Calculated properties

1. IrPd$_2$ (Pnma): PBEsol+DMFT Sommerfeld coefficient 10.308 mJ/(mol K²)
2. Ti$_2$SeS (P$\bar{3}$m1): PBEsol+DMFT Sommerfeld coefficient 8.872 mJ/(mol K²)
3. Nb3Co2In3 (P-62m): PBEsol+DMFT Sommerfeld coefficient 38.864 mJ/(mol K²)
4. Nb2S2SeTe (Pm), on the lattice of Ti2S2SeTe: PBEsol+DMFT Sommerfeld coefficient 13.980 mJ/(mol K²)
5. InMo (P4/nmm): PBEsol+DMFT Sommerfeld coefficient 2.650 mJ/(mol K²)
6. Hf$_2$Ni$_2$Au (P4/mbm), under biaxial strain of -3% in the (100) plane: PBEsol+DMFT Sommerfeld coefficient 5.635 mJ/(mol K²)
7. Nb$_4$BC (Fdd2): PBEsol+DMFT Sommerfeld coefficient 10.908 mJ/(mol K²)
8. Ca$_2$Co$_3$Pb (R$\bar{3}$m): PBEsol+DMFT Sommerfeld coefficient 76.86 mJ/(mol K²)
9. TaFeGe (Pnma), (0 1 0) surface plane, thickness t = 3.8 Å: PBEsol+DMFT Sommerfeld coefficient 12.657 mJ/(mol K²)
10. Fe$_3$GeTe$_2$ (P6$_3$/mmc): PBEsol+DMFT Sommerfeld coefficient 112.56 mJ/(mol K²)
11. HfNi$_4$Zn (F$\bar{4}$3m): PBEsol+DMFT Sommerfeld coefficient 12.762 mJ/(mol K²)
12. TiPd$_5$Sb (P4/mmm): PBEsol+DMFT Sommerfeld coefficient 7.420 mJ/(mol K²)
13. LaIrRhSb$_2$ (P4/nmm): PBEsol+DMFT Sommerfeld coefficient 10.085 mJ/(mol K²)
14. Ta$_2$V$_3$N$_5$ (P$\bar{6}$m2): PBEsol+DMFT Sommerfeld coefficient 2.00 mJ/(mol K²)
15. CoPt$_2$Cu$_2$ (P$\bar{3}$m1), uniaxial [0001] strain of -2.4%: PBEsol+DMFT Sommerfeld coefficient 62.55 mJ/(mol K²)
16. ZnRh$_2$ (Fd$\bar{3}$m): PBEsol+DMFT Sommerfeld coefficient 9.603 mJ/(mol K²)
17. NbO (P4/nmm): PBEsol+DMFT Sommerfeld coefficient 4.130 mJ/(mol K²) [expt.: NbO (ordered defect NaCl, Pm-3m): Sommerfeld coefficient 2.48 mJ/(mol K²)]
18. VRhAs, film, in (100) orientation,, approx. thickness 12 Å, P instead of the outermost As: PBEsol+DMFT Sommerfeld coefficient 8.739 mJ/(mol K²)
19. Hf$_2$ZrTiN$_4$ (R$\bar{3}$m), (11$\bar{2}$0) surface plane, thickness t = 4.7 Å: PBEsol+DMFT Sommerfeld coefficient 12.288 mJ/(mol K²)
20. RuSe$_4$ (C2/m): PBEsol+DMFT Sommerfeld coefficient 2.750 mJ/(mol K²)
21. W$_2$MoVTe$_8$ (P3m1), under biaxial strain of +1.5% in the (0001) plane: PBEsol+DMFT Sommerfeld coefficient 21.70 mJ/(mol K²)
22. TiPt$_2$CoGe$_2$ (P$\bar{6}$m2), under 3 GPa pressure: PBEsol+DMFT Sommerfeld coefficient 22.872 mJ/(mol K²)
23. RuCuZn$_2$ (P4/mmm): PBEsol+DMFT Sommerfeld coefficient 7.020 mJ/(mol K²)
24. CoNiCu$_2$ (C2/m): PBEsol+DMFT Sommerfeld coefficient 75.76 mJ/(mol K²)
25. SrCuF6 (R-3m): PBEsol+DMFT Sommerfeld coefficient 29.408 mJ/(mol K²)
26. α-Sr$_2$VO$_4$ (I4/mmm), under biaxial strain of +1.6% in the (100) plane: PBEsol+DMFT Sommerfeld coefficient 32.998 mJ/(mol K²)
27. CrRu$_2$Ir$_6$ (C2/m): PBEsol+DMFT Sommerfeld coefficient 20.403 mJ/(mol K²)
28. Ni$_4$TeS$_3$ (Pm), uniaxial [100] strain of +0.75%: PBEsol+DMFT Sommerfeld coefficient 17.832 mJ/(mol K²)
29. MgRuIrSn (F-43m): PBEsol+DMFT Sommerfeld coefficient 3.064 mJ/(mol K²)
30. Co$_3$PtNi$_3$ (P6$_3$/m), (0001) surface plane, thickness t = 10.2 Å: PBEsol+DMFT Sommerfeld coefficient 197.26 mJ/(mol K²)
31. rhenium niobium sulfide ReNbS4 (R3m), fixed ReVS4 cell: PBEsol+DMFT Sommerfeld coefficient 11.442 mJ/(mol K²)
32. VMoTaO$_6$ (P$\bar{4}$2$_1$m): PBEsol+DMFT Sommerfeld coefficient 8.667 mJ/(mol K²)